DFT results

| compound | space group | theory | formation energy from the elements [eV atom⁻¹] |
|---|---|---|---|
| Be3Ga2B2S9 | P1 | r²SCAN | -0.8 |
| SrZr2N3 | P-3m1 | r2SCAN+rVV10 | -1.8 |
| LaBr3(ClO2)2 | No. 12 | r²SCAN | -0.8 |
| intermetallic TiW7 | No. 229 | r²SCAN | -0.1 |